Computed values

Q: What does r2SCAN meta-GGA give for CdZr<sub>2</sub> (I4/mmm)?
A: The elastic tensor component C<sub>11</sub> is 141 GPa, the elastic tensor component C<sub>12</sub> is 37.4 GPa, the elastic tensor component C<sub>13</sub> is 74.3 GPa, the elastic tensor component C<sub>33</sub> is 114 GPa, the elastic tensor component C<sub>44</sub> is 54.7 GPa and the elastic tensor component C<sub>66</sub> is 14.4 GPa.

Task: estimate the r2SCAN meta-GGA result for Sc3BC3 (Cmcm).
Answer: dip position in the reflection spectrum 450 nm and minimum reflectance of the dip 31 %

Task: estimate the r2SCAN+rVV10 result for C10H8N4O2 (P-1).
Answer: pressure coefficient of the band gap dE_g/dP -114 meV/GPa, theoretical V(dE_g/dV) 1.28 eV, theoretical slope of the minimum direct gap vs. ln(V/V<sub>0</sub>) 1.39 eV and B 11.2 GPa

Task: estimate the r2SCAN+U result for FeRb<sub>2</sub>SbF<sub>6</sub> (I4/mmm).
Answer: average Bader volume of Rb 27.6 Å3, average Bader volume of Fe 9.5 Å3, average Bader volume of Sb 23.4 Å3 and average Bader volume of F 16.4 Å3

Q: What does r2SCAN meta-GGA give for Cu<sub>3</sub>Ca<sub>2</sub>Si (Cm)?
A: The bandwidth of hyperbolic dispersion is 0.00 eV and the interband ε<sub>2</sub> averaged over 800–2500 nm is 35.

Task: estimate the r2SCAN meta-GGA result for T′-La2CuO4 (I4/mmm).
Answer: E<sub>f</sub> -2.87 eV per atom

Task: estimate the DFT (PBEsol) result for MoTaTi<sub>2</sub>C<sub>4</sub> (P2/m).
Answer: shear modulus G 216 GPa and modulus of elasticity in tension 525 GPa

Q: What does r2SCAN+rVV10 give for Cs2HgGe2 (C2/m)?
A: The net magnetic moment μ is 0.00 Bohr magnetons per atom.